Computed values

When rhombohedral SnTl₂Se₂O₈ (R3̄m, rhombohedral) is calculated with DFT (LDA), the mean atomic volume is 15.1 Å3/atom.